First-principles data

Compound & Space group & Case & Method & Remark & Result \\
\hline
LaRhSi & P4/nmm & - & r²SCAN & - & density of states within about 0.2 eV of the Fermi level 0.267 states/eV per atom \\
Sn2In5Mg & Pbam, #55 & - & r²SCAN & - & unscreened plasma energy of free electrons 7.50 eV; least unscreened plasma energy over polarisations 7.13 eV; lowest plasmon 11.70 eV; plasmonic quality −ε1/ε2 at 633 nm 2.1; sunlight absorbed by an opaque piece 11 %; daylight through a 10 nm film 13 % \\
GdAlF6 & Fm-3m & - & PET-OMat corrected by r2SCAN, by heating in classical dynamics & - & temperature of its mean structure's first change of symmetry in dynamics under a potential corrected by DFT 175 K \\
TiMgLuH7 & P4mm, #99 & - & r2SCAN+rVV10 & - & density 5.24 g/cm³; energy above competing phases 141 meV/atom; cohesive energy 3.16 eV/atom; states at Fermi level 0.12 per eV per atom \\
YGdRb2S4 & P-3m1, #164 & recoil-free γ-ray resonance absorption by gadolinium-155 & r2SCAN+rVV10 & - & isomer shift against a source in SmPd3 (Gd) 0.51 mm/s; quadrupole coupling (Gd) 1.93 mm/s; field gradient Vzz (Gd) 4.39 ×10²¹ V/m²; field gradient's asymmetry (Gd) 0.01 \\
Bi2Cu2Ba & P4/nmm, #129 & - & r2SCAN+rVV10 & - & states at the Fermi level per eV per atom of its element (Ba 5d) 0.20; states at the Fermi level per eV per atom of its element (Cu 3d) 0.13; states at the Fermi level per eV per atom of its element (Bi 6s) 0.024; states at the Fermi level per eV per atom of its element (Bi 6p) 0.47 \\
CrTl2O4 & Pnma, #62 & - & r²SCAN & - & bulk modulus 26 GPa \\
melt-quenched amorphous Si19.4Ge8.7Zn4.2Ti2.4O65.3 & - & - & r2SCAN with HSE06's shift & a learned potential made the glass & calculated Tauc gap 5.095 eV; refractive index at 633 nm 1.579 \\
ScTi3Pd12 & P4/mmm & - & r²SCAN & - & elastic constant (C11) 279 GPa; elastic constant (C12) 143 GPa; elastic constant (C13) 143 GPa; elastic constant (C33) 276 GPa; elastic constant (C44) 113 GPa; elastic constant (C66) 115 GPa \\
Ag2MgSc8 & C2/m, #12 & - & r²SCAN & - & energy of formation -0.05 eV per atom \\
Ni10YBa & Pmmm, #47 & - & r²SCAN & - & net moment 0.36 μB per atom \\
melt-quenched amorphous GaGeS (atomic ratio Ga:Ge:S = 14:11:75) & - & - & r2SCAN with HSE06's shift & a learned potential made the glass & refractive index at 1550 nm 2.149 \\